TiRhPt6BeSi [Cmmm] by r2SCAN => ΔH_f -0.76 eV per atom
RhMo3 [Pm-3n] by PET-OMAD-S (machine-learned potential) => ΔH_f 0.00 eV per atom
VOF2 [Cc] by r²SCAN+U => ΔH_f -2.85 eV per atom
AmICl [Pnma] by r²SCAN+rVV10 => ΔH_f -2.15 eV per atom
RhMg2La [Cmcm] by r2SCAN => ΔH_f -0.48 eV per atom
Mg2Pd5P2 [P4/mmm] by vdW-DF3-opt2 (remark: doubtful: it includes the strain energy of another functional's geometry) => ΔH_f -0.64 eV per atom
WAmRa2O6 [Fm-3m] by r²SCAN+U => ΔH_f -2.90 eV per atom
CdxMg1−xSe (x = 0.5) [P6_3mc], statistically disordered mixed crystal by r²SCAN+rVV10 => ΔH_f -1.09 eV per atom
CsBa3Si4 [P21/m] by r²SCAN+rVV10 => ΔH_f -0.40 eV per atom
zircon-type ScPO4 [I4_1/amd] by PBE0 => ΔH_f -3.07 eV per atom
ZnC4N6 [Pnma] by r²SCAN+rVV10 => ΔH_f 0.22 eV per atom
Ac4O4Br3Cl [I4mm] by MACE-MPA-0 (machine-learned potential) => ΔH_f -3.21 eV per atom
PdNiLa2P2 [P-6m2] by r2SCAN => ΔH_f -1.33 eV per atom
Mo2Cu3O9 [P-1] by HSE06 => ΔH_f -1.43 eV per atom
Y2PdCuAl4 [Amm2] by PET-MAD-S 1.6 (machine-learned potential) => ΔH_f -0.67 eV per atom
Ga2Ru2Y2C [C2/m] by r2SCAN => ΔH_f -0.66 eV per atom
AlZn4Pt3Sr2 [P-4m2] by r2SCAN => ΔH_f -0.66 eV per atom
Ba2Pt6InGe [C2/m] by r2SCAN => ΔH_f -0.73 eV per atom
AlFeCrW [F-43m] by r2SCAN => ΔH_f 0.05 eV per atom
Na2BaGaAlO2N2 [P2/m] by LDA => ΔH_f -1.63 eV per atom
CuLi2SiS4 [Pmn2_1] by r2SCAN => ΔH_f -0.92 eV per atom
TcCuO4 [P3_121] by r²SCAN+U+rVV10 => ΔH_f -1.29 eV per atom
BaPt2Si2 [C2/m] by r2SCAN => ΔH_f -0.94 eV per atom
Cd2Cs2AsP [P4mm] by r²SCAN+rVV10 => ΔH_f -0.53 eV per atom